Simulation summary

ErAu4 (I4/m); PBEsol, harmonic; highest phonon frequency calculated with PBEsol 147 cm-1; PBEsol minimum phonon frequency ω_min (negative if imaginary, otherwise set to 0) 0 cm-1; lowest non-acoustic phonon frequency at Γ using the PBEsol functional (negative values denote imaginary modes) 79 cm-1; mean vibration frequency ⟨ω⟩ of gold atoms with the PBEsol functional 85 cm-1; PBEsol rms displacement of Au along one axis at 298 K 0.087 Å; PBEsol rms displacement of Au along one axis at 0 K 0.0336 Å